## hexagonal P4ReTaW2 [P-6m2]
DFT (PBEsol) results
formation energy: -0.55 eV per atom